DFT results

- rhombohedral GeSi6C (R3m, No. 160), under an applied pressure of 15 GPa: r²SCAN DOS near EF (about ±0.2 eV) 0.050 states/eV per atom
- ZnHf4InC2 (P-6m2), on the lattice of MgHf4InC2: HISS DOS near EF (about ±0.2 eV) 0.307 states/eV per atom
- Ti3Mo2Pd (P4/mmm): HSE06 DOS near EF (about ±0.2 eV) 0.795 states/eV per atom
- tetragonal Ag4Zn5Al (P4/mmm, No. 123), (110) facet, 5.9 Å thick film: HISS (remark: doubtful) DOS near EF (about ±0.2 eV) 0.285 states/eV per atom
- ThSi2-type YSi2 (I4_1/amd, No. 141), uniaxially strained by +3% along [100]: r²SCAN DOS near EF (about ±0.2 eV) 0.438 states/eV per atom, energy difference ΔE with respect to the unstrained lattice 3.035 meV/atom, uniaxial stress (tension positive) 1.051 GPa
- monoclinic AuCuNi3Sn2 (Cm, No. 8): HSE06 DOS near EF (about ±0.2 eV) 0.418 states/eV per atom
- tetragonal V7Mo (I4/mmm, No. 139): vdW-DF-C09 DOS near EF (about ±0.2 eV) 1.553 states/eV per atom
- 2H-TaS2 (P63/mmc), +3% biaxial strain in the (0001) plane, other dimensions held: rSCAN DOS near EF (about ±0.2 eV) 0.863 states/eV per atom
- tetragonal CaMgAu2 (P4/mmm, No. 123), applied [100]–[001] shear of +1.2%: LDA DOS near EF (about ±0.2 eV) 0.398 states/eV per atom, mean Fermi velocity ⟨vF⟩ 8.235 10⁵ m/s, energy difference ΔE with respect to the unstrained lattice 0.266 meV/atom, τ_shear 0.388 GPa
- tetragonal AuCu2Zn (I4/mmm, No. 139): rev-vdW-DF2 DOS near EF (about ±0.2 eV) 0.288 states/eV per atom, mean Fermi velocity ⟨vF⟩ 11.60 10⁵ m/s
- cubic Pd3Rh (Pm-3m, No. 221): vdW-DF2 DOS near EF (about ±0.2 eV) 2.245 states/eV per atom
- monoclinic Au3In2Bi2 (C2/m, No. 12), (001) facet, 11.5 Å thick film: SG4 DOS near EF (about ±0.2 eV) 0.359 states/eV per atom
- trigonal V2Cu (P-3m1, No. 164): MS2 DOS near EF (about ±0.2 eV) 1.189 states/eV per atom
- Ti3NbMoSi3 (P4mm), on the lattice of Ti3NbMoAl3: HSE06 DOS near EF (about ±0.2 eV) 0.336 states/eV per atom, electron spin polarization in an energy window around EF -2.18 %, maximum local spin moment 0.772 μB
- cubic Sc6Ga2O (Fm-3m, No. 225): GGA-PBEsol (remark: doubtful: the average over energy may be far from the value at the Fermi level itself, and can even change the other way) DOS near EF (about ±0.2 eV) 0.987 states/eV per atom
- PbGeSi3 (R3m): r²SCAN+rVV10 DOS near EF (about ±0.2 eV) 0.120 states/eV per atom